Crystal	Symmetry	Theory	Nearest neighbours (Np–O) [Å]	Nearest neighbours (Am–O) [Å]
Np2AmO6	P-3m1	DFT (r2SCAN)	2.24	2.37